DFT-r2SCAN gives CoTa2 (space group #140) a plasma energy of 3.7 eV, a root mean square Fermi speed of 0.33 ×10⁶ m/s, a coupling weighted logarithmic mean phonon energy of 15 meV, a coupling weighted root mean square phonon energy of 18 meV, a lambda times mean square phonon energy of 170 meV² and a phonon energy below which half of lambda lies of 14 meV.